Simulation summary

## hexagonal CSTa2 (P63/mmc, #194)
PET-MAD-S 1.6 (machine-learned potential) results
unit cell volume (Z = 2): 109.3 Å³

## tetragonal O5Ti4 (I4/m, #87)
HISS results
unit cell volume (Z = 2): 177.6 Å³

## tetragonal O4S5ThY2Zn4 (P-4m2, #115)
r2SCAN results
volume of the unit cell: 284.0 Å³
number of atoms in the cell: 16

## rhombohedral Ag3AsS3 (R3c, #161)
r²SCAN+rVV10 results
conventional cell volume (hexagonal axes, 42 atoms): 876.5 Å³

## B1 CdSe
r2SCAN results
cell volume (8 atoms): 183.8 Å³
volume per atom: 22.97 Å³

## Rb10Cu7Hg5Te20 (P-4m2)
r2SCAN results
volume of the conventional unit cell: 1370 Å³
number of formula units Z: 1

## LiPd2Ga (P63/mmc)
r2SCAN results
unit cell volume: 126.5 Å³
number of formula units Z: 2

## rhombohedral AlTi (R-3m, #166)
EAM (force field) results
unit cell volume (hexagonal axes): 210.3 Å³
number of atoms in the cell: 12

## orthorhombic HgSTe4Zn4 (Imm2, #44)
r2SCAN results
volume of the conventional unit cell (20 atoms): 557.6 Å³

## Cd5ZnO6 (Cm)
PBEsol results
unit cell volume: 347.9 Å³
number of formula units Z: 2

## cubic CaLa3Ru (Pm-3m, #221)
r2SCAN results
conventional cell volume (5 atoms): 180.9 Å³

## orthorhombic Cd2SeTe2Zn (Imm2, #44)
PET-OMat-S (machine-learned potential) results
unit cell volume: 381.4 Å³
number of formula units Z: 2

## hexagonal As3O13Sr5 (P63/m, #176)
r2SCAN results
volume of the unit cell (Z = 2): 650.6 Å³

## orthorhombic CuGaO2 (Cmcm, #63)
SevenNet-l3i5 (machine-learned potential) results
unit cell volume: 181.6 Å³
number of atoms in the cell: 16

## orthorhombic Cl2F4Sr (Fddd, #70)
PBE0 results
volume of the unit cell: 997.4 Å³
number of atoms in the cell: 56
volume per atom: 17.81 Å³

## trigonal Cl6Cs2TiV (P-3m1, #164)
r²SCAN+rVV10 results
cell volume (Z = 1): 267.6 Å³